Simulation summary

1. Ba₃Ag₃In₂ (Cmcm): DFT (r2SCAN) formation energy relative to the convex hull 73 meV atom⁻¹, atomisation energy per atom 2.80 eV atom⁻¹, total DOS at the Fermi energy 0.71 per eV per atom, band value of the electronic specific heat coefficient 13.44 mJ/(mol K²), crystallographic density D_x 6.25 g cm⁻³
2. Y₂Ga₅ (C2/m): DFT (r2SCAN) formation energy relative to the convex hull 0.0 meV atom⁻¹, atomisation energy per atom 3.87 eV atom⁻¹, total DOS at the Fermi energy 0.24 per eV per atom, band value of the electronic specific heat coefficient 3.99 mJ/(mol K²), crystallographic density D_x 6.22 g cm⁻³
3. Ni₃Co (P6₃/mmc): PBEsol+DMFT Sommerfeld parameter γ 90.96 mJ/(mol K²)
4. Ba₂PtAg₂ (C2/m): DFT (r2SCAN) formation energy relative to the convex hull 62 meV atom⁻¹, atomisation energy per atom 3.57 eV atom⁻¹, total DOS at the Fermi energy 0.44 per eV per atom, band value of the electronic specific heat coefficient 5.15 mJ/(mol K²), crystallographic density D_x 7.38 g cm⁻³, SOC-corrected formation energy -0.445 eV atom⁻¹
5. TiV₄Mn₅ (P4/mmm): DFT (r2SCAN) formation energy relative to the convex hull 0.0 meV atom⁻¹, atomisation energy per atom 4.16 eV atom⁻¹, total DOS at the Fermi energy 0.47 per eV per atom, band value of the electronic specific heat coefficient 11.0 mJ/(mol K²), crystallographic density D_x 6.64 g cm⁻³
6. TiPt4 (R-3m): PBEsol+DMFT Sommerfeld parameter γ 12.575 mJ/(mol K²)
7. Ba₃YPt₂O₉ (P3̄m1): DFT (r2SCAN) formation energy relative to the convex hull 49 meV atom⁻¹, atomisation energy per atom 5.35 eV atom⁻¹, total DOS at the Fermi energy 0.56 per eV per atom, band value of the electronic specific heat coefficient 19.7 mJ/(mol K²), crystallographic density D_x 8.09 g cm⁻³, SOC-corrected formation energy -2.228 eV atom⁻¹
8. As₀.₅Sb₀.₁₄Se₀.₃₆ glass: r2SCAN+rVV10 (remark: a learned potential made the glass) vibrational entropy at 300 K 5.02 k_B per atom, phonon zero-point energy 25.6 meV atom⁻¹
9. TaFe₃Ni₁₂ (P4/mmm): DFT (r2SCAN) formation energy relative to the convex hull 20 meV atom⁻¹, atomisation energy per atom 5.02 eV atom⁻¹, total DOS at the Fermi energy 0.55 per eV per atom, band value of the electronic specific heat coefficient 20.6 mJ/(mol K²), crystallographic density D_x 9.79 g cm⁻³, SOC-corrected formation energy -0.164 eV atom⁻¹
10. BaNiScTe₃ (C2/m): r2SCAN+rVV10 formation energy relative to the convex hull 70 meV atom⁻¹, atomisation energy per atom 4.43 eV atom⁻¹, total DOS at the Fermi energy 0.30 per eV per atom, band value of the electronic specific heat coefficient 4.20 mJ/(mol K²), crystallographic density D_x 6.06 g cm⁻³, SOC-corrected formation energy -1.282 eV atom⁻¹
11. Au: r2SCAN, harmonic, at constant volume harmonic heat capacity C_V at 298 K (r2SCAN) 24.6 J/(mol K) [lab value: heat capacity 25.6 J/(mol K) (fcc)]
12. Nb₂CoSb (P2₁/m): PBEsol+DMFT Sommerfeld parameter γ 20.792 mJ/(mol K²)
13. Be2GeSiP4 (I-4): a learned potential, harmonic, at constant volume, without any electrons' part, on a structure that the potential relaxed and DFT didn't harmonic phonon heat capacity at 298 K calculated with a machine-learned potential 151.2 J/(mol K)
14. V2Mn21C6 (P1): DFT (r2SCAN) formation energy relative to the convex hull 119 meV atom⁻¹, atomisation energy per atom 4.26 eV atom⁻¹, total DOS at the Fermi energy 0.49 per eV per atom, band value of the electronic specific heat coefficient 33.6 mJ/(mol K²), crystallographic density D_x 7.17 g cm⁻³
15. Nb₃ReSe₈ (Cm): PBEsol+DMFT Sommerfeld parameter γ 20.60 mJ/(mol K²)
16. Co3Zn22 (C2/m): DFT (r2SCAN) formation energy relative to the convex hull 3 meV atom⁻¹, atomisation energy per atom 1.92 eV atom⁻¹, total DOS at the Fermi energy 0.35 per eV per atom, band value of the electronic specific heat coefficient 20.5 mJ/(mol K²), crystallographic density D_x 7.88 g cm⁻³
17. Ba₈RhPd₅ (I4̄): DFT (r2SCAN) formation energy relative to the convex hull 33 meV atom⁻¹, atomisation energy per atom 3.47 eV atom⁻¹, total DOS at the Fermi energy 0.61 per eV per atom, band value of the electronic specific heat coefficient 20.0 mJ/(mol K²), crystallographic density D_x 6.21 g cm⁻³
18. Co₃Ni₄ (R3), +3% [11̄00]/[0001] shear strain: PBEsol+DMFT Sommerfeld parameter γ 130.20 mJ/(mol K²)
19. TmPtSb (F4̄3m): DFT (r2SCAN) entropy of lattice vibrations at 50 K 16.2 J/(mol K), entropy of lattice vibrations at 100 K 48.3 J/(mol K), entropy of lattice vibrations at 200 K 93.6 J/(mol K), entropy of lattice vibrations at 298 K 122.1 J/(mol K), entropy of lattice vibrations at 600 K 173.7 J/(mol K), entropy of lattice vibrations at 1000 K 211.8 J/(mol K)
20. V₆CoSi (Pm3̄): DFT (r2SCAN) formation energy relative to the convex hull 30 meV atom⁻¹, atomisation energy per atom 4.98 eV atom⁻¹, total DOS at the Fermi energy 1.28 per eV per atom, band value of the electronic specific heat coefficient 24.24 mJ/(mol K²), crystallographic density D_x 6.49 g cm⁻³
21. Pt₁₄CuIn (Amm2): DFT (r2SCAN) formation energy relative to the convex hull 53 meV atom⁻¹, atomisation energy per atom 5.46 eV atom⁻¹, total DOS at the Fermi energy 1.30 per eV per atom, band value of the electronic specific heat coefficient 49.0 mJ/(mol K²), crystallographic density D_x 19.68 g cm⁻³, SOC-corrected formation energy -0.090 eV atom⁻¹
22. BaCuP (P63/mmc): DFT (PBEsol) minimum optical phonon frequency ω_min at the Γ point (imaginary modes negative) 72.38 cm⁻¹, direction-averaged CLTE at 300 K 13.27 ppm/°C, thermodynamic Grüneisen parameter γ_th at 300 K 1.505, Cp (300 K) 72.75 J/(mol K), entropy at 298.15 K 110.25 J/(mol K)
23. YRhAuAg (Pmmm): PBEsol+DMFT Sommerfeld parameter γ 1.140 mJ/(mol K²)
24. Ti₃Ta₃Si₄ (Amm2): DFT (r2SCAN) formation energy relative to the convex hull 0.0 meV atom⁻¹, atomisation energy per atom 6.43 eV atom⁻¹, total DOS at the Fermi energy 0.32 per eV per atom, band value of the electronic specific heat coefficient 7.5 mJ/(mol K²), crystallographic density D_x 8.67 g cm⁻³, SOC-corrected formation energy -0.773 eV atom⁻¹